compound & symmetry & case & experimental value & method & remark & result \\
\hline
trigonal molybdenum tetrachloride & P-31m & - & MoCl4 (phase not stated): formation enthalpy -477 kJ/mol, or -0.989 eV/atom (298 K) & r²SCAN+U+rVV10 & - & formation enthalpy -1.06 eV/atom \\
hexagonal Nb$_{2}$Ta$_{5}$N$_{7}$ & P-6m2 & substitutional tungsten impurity at the niobium site (W$_\text{Nb}$), x_W = 16.7% & - & AM05 & - & theoretical HOMO-LUMO energy gap ΔE$_{HL}$ 0.000 eV \\
monoclinic C$_{14}$H$_{20}$O$_{3}$S & C2 & - & - & r²SCAN+rVV10 & - & C 2p orbital occupancy per atom 3.0; VBM-referenced center of mass of the occupied C 2p partial DOS -4.28 eV; H 1s orbital occupancy per atom 0.7; VBM-referenced center of mass of the occupied H 1s partial DOS -5.25 eV; O 2p orbital occupancy per atom 4.7; VBM-referenced center of mass of the occupied O 2p partial DOS -3.20 eV \\
monoclinic vanadium pentoxide & C2/m & substitutional nitrogen impurity at the oxygen site (N$_\text{O}$), 4i position, fractional coordinates 0.32, 0, 1.0 & - & HSE & - & charge-state transition level (3+/2+) referenced to the VBM 1.85 eV; charge-state transition level (3+/2+) under the CBM 1.29 eV \\
silicon (100) covered by nickel monosilicide, with interfacial La & - & - & - & r²SCAN with HSE06 band edges & this method failed its lab check & electron injection barrier 0.31 eV; hole injection barrier 0.81 eV \\
K3NaIr2O9 & P63/mmc & - & - & r²SCAN & - & net magnetic moment μ 0.00 μ_B/atom \\
trigonal FrNO$_{2}$ & P3$_{1}$21 & - & - & r²SCAN shifted to the HSE06 gap & - & direct absorption edge (α = 1 μm⁻¹) 4.44 eV; theoretical absorption onset relative to the band gap 0.19 eV; direct absorption edge (α = 10 μm⁻¹) 6.43 eV; direct absorption coefficient at 589 nm 0.00 per μm; maximum theoretical PV efficiency for a 0.5-micrometer-thick absorber (direct absorption only) 0.0 % \\
HfZr2S3Se3 & P3m1 & - & - & r²SCAN+D3(BJ) & - & lowest ω$_{opt}$(Γ) (< 0 if imaginary) 19.67 cm-1 \\
L10 iron platinum & - & shear strain of +3% between the [110] and [001] directions & - & GGA-PBEsol & - & theoretical energy gap 0.00 eV \\
rhombohedral Al$_{3}$Ba$_{3}$P$_{5}$ & R-3c & - & - & r²SCAN+rVV10 & - & net magnetic moment μ 0.00 μ_B/atom \\
tetragonal IrLa$_{4}$ & I4$_{1}$/amd & - & - & r²SCAN & - & net spin magnetisation including spin-orbit coupling 0.78 μB per formula unit \\
Y5W2S12 & C2/m & - & - & GGA-PBEsol & - & formation enthalpy -1.57 eV/atom \\
rhombohedral Am$_{6}$ScO$_{12}$ & R-3 & - & - & r²SCAN & metallic, and in good metals electrons carry most of the heat & bulk/shear modulus ratio 2.49; longitudinal sound velocity 4.86 km/s; transverse wave speed c$_{T}$ 2.48 km/s; average speed of sound 2.78 km/s; Debye characteristic temperature 341 K; κ$_{ph}$,min 0.93 W/(m K) \\
tetragonal Cd$_{4}$ScLi$_{3}$ & P4/mmm & - & - & r²SCAN & - & C$_{abs}$/V of a small sphere in water (400–700 nm) 18 μm²/μm³; C$_{abs}$/V of a small sphere in water (700–1350 nm) 4.3 μm²/μm³ \\
Ag5Ga2Al4 & C2/m & - & - & r²SCAN & - & formation enthalpy 0.07 eV/atom \\
orthorhombic NbAgRb$_{2}$S$_{4}$ & Fddd & substitutional iron impurity at the niobium site (Fe$_\text{Nb}$) & - & HSE & - & charge-state transition level (0/1-) referenced to the VBM 1.23 eV; charge-state transition level (0/1-) under the CBM 1.90 eV; charge-state transition level (1-/2-) referenced to the VBM 2.13 eV; charge-state transition level (1-/2-) under the CBM 1.00 eV \\
cubic InAg$_{2}$Ca & Fm-3m & - & - & r²SCAN, from the Fermi surface & - & ⟨ω$_{p}$⟩ 6.42 eV \\
rhombohedral LaSrNO & R3m & - & - & r²SCAN & - & a-axis length 3.722 Å; unit-cell parameter c 18.14 Å; mass density 5.870 g/cm³; mean nearest-neighbour (NN) spacing 2.543 Å \\
monoclinic ZnSbF$_{5}$ & Cc & - & - & r²SCAN & - & modulus of rigidity 13.8 GPa; tensile modulus 32.8 GPa; Poisson ratio (ν) 0.19; mass density 4.50 g/cm³; bulk modulus under hydrostatic loading 16.4 GPa; Ranganathan–Ostoja-Starzewski anisotropy index 4.5 \\
B2 PdCu & Pm-3m & -0.5% biaxial strain in the (111) plane & - & HISS & - & lowest ω$_{opt}$(Γ) (< 0 if imaginary) 208.0 cm-1 \\
MgSc5S6 & C2/m & - & - & r²SCAN & - & interband part of Im ε(ω) at a photon energy of 3 eV 0.52; interband part of Im ε(ω) at a photon energy of 5 eV 5.5 \\
trigonal Ca$_{2}$SeBr$_{2}$ & P-3m1 & - & - & r²SCAN & - & mass density 3.44 g/cm³; ΔE vs. competing phases 1 meV per atom; crystal binding energy relative to isolated atoms 4.19 eV/atom \\
rhombohedral Hf$_{4}$CN$_{3}$ & R-3m & - & - & r²SCAN & - & spectral width of the hyperbolic regime 0.00 eV; average interband ε₂ between 800 and 2500 nm 17 \\
hexagonal Zn$_{3}$Ni$_{2}$Hf$_{3}$ & P-62m & - & - & r²SCAN & - & DOS at the Fermi level 0.80 per eV per atom \\
monoclinic GaZnAgTe$_{3}$ & Cm & - & - & r²SCAN & - & theoretical Kane energy parameter of the lowest vertical band-to-band transition 1.75 eV \\
orthorhombic ZnCo$_{2}$ZrHf & Imm2 & - & - & r²SCAN & - & V$_{zz}$(Zn) 8.30 ×10²¹ V/m²; quadrupole asymmetry parameter for zinc 0.74; unsigned quadrupole coupling constant (QCC) of Zn 24.5 MHz; max. NQR freq. (Zn) 6.77 MHz \\
monoclinic TiCoF$_{6}$ & C2/m & - & - & r²SCAN+U & - & largest local spin moment inside an integration sphere 2.66 μB \\
MoFePt2 & I4/mmm & - & - & r²SCAN & - & L* (CIELAB colour) 81; CIELAB a* -1; CIE b* 0.00; C*$_{ab}$ 1 \\
monoclinic yttrium disilicate & P2$_{1}$/m & +0.5% isotropic strain within the (010) plane & - & HSE & - & theoretical energy gap 7.04 eV \\
orthorhombic ZnMgTe$_{2}$ & Pmc2$_{1}$ & - & - & r²SCAN+rVV10 and r²SCAN & - & Froehlich coupling parameter of the electron polaron 0.422; electron-polaron binding energy E$_{b}$ 13 meV; e⁻ polaron eff. mass 0.19 mₑ; hole Fröhlich coupling constant 0.866; h⁺ polaron binding energy 26 meV; mean LO phonon frequency ω$_{LO}$ 30 meV \\
triclinic Ga$_{2}$Cs$_{2}$TeSe$_{3}$ & P1 & - & - & r²SCAN & - & formation enthalpy -1.09 eV/atom \\
amorphous Al$_{50}$N$_{50}$ & - & substitutional zirconium impurity at the aluminum site (Zr$_\text{Al}$) & - & HSE & this method missed its lab check in oxides; a learned potential made the glass; only 3 of 6 sites gave a value & standard deviation of the site distribution of vertical levels for the -1 to 0 transition, referenced to the valence band top 0.93 eV \\